{"formula": "cubic calcium ruthenium trioxide", "sg": "Pm3̄m", "xc": "HSE12s", "average DOS within approximately ±0.2 eV of the Fermi level [states/eV per atom]": 0.156, "degree of spin polarisation around E_F [%]": -100, "largest atomic spin magnetic moment [μB]": 1.282}
{"formula": "MoP2", "sg": "Cmc21", "case": "at 3 GPa", "xc": "r2SCAN+rVV10", "average DOS within approximately ±0.2 eV of the Fermi level [states/eV per atom]": 0.154}
{"formula": "NbCuZn", "sg": "Cmcm", "xc": "BEEF-vdW", "average DOS within approximately ±0.2 eV of the Fermi level [states/eV per atom]": 0.715}
{"formula": "Co₄Ni₃Pt", "sg": "P2/m", "xc": "PBEsol+SOC", "average DOS within approximately ±0.2 eV of the Fermi level [states/eV per atom]": 1.143, "largest atomic spin magnetic moment [μB]": 1.747, "maximum absolute local orbital moment [μB]": 0.073}
{"formula": "SrLaSi2", "sg": "Cmcm", "xc": "r2SCAN+D3(BJ)", "average DOS within approximately ±0.2 eV of the Fermi level [states/eV per atom]": 0.549}
{"formula": "ScRhPt₂", "sg": "P4/mmm", "xc": "optB88-vdW", "average DOS within approximately ±0.2 eV of the Fermi level [states/eV per atom]": 0.899, "average band velocity magnitude at E_F [10⁵ m/s]": 4.033, "modulus of rigidity (Hill average) [GPa]": 100.5, "Hill-averaged Young's modulus [GPa]": 258.5, "single-crystal elastic constant C11 [GPa]": 297.8, "single-crystal elastic constant C12 [GPa]": 152.3}
{"formula": "Ag₅Li₃", "sg": "P4/mmm", "case": "pressure: 6 GPa", "xc": "GGA-PBEsol", "average DOS within approximately ±0.2 eV of the Fermi level [states/eV per atom]": 0.323}
{"formula": "SrSnS3", "sg": "Pm-3m", "xc": "PBEsol+SOC", "average DOS within approximately ±0.2 eV of the Fermi level [states/eV per atom]": 0.442}